First-principles data

CuInP$_{2}$Se$_{6}$ in P$\bar{3}$1c by MPB, on r2SCAN with the gap of HSE06 (remark: the shortest wavelength that was tried) → shortest wavelength with anomalous dispersion in a waveguide 1006 nm
BaSrLuBiO$_{6}$ in F$\bar{4}$3m by MPB, on r2SCAN with the gap of HSE06 → shortest wavelength with anomalous dispersion in a waveguide 718 nm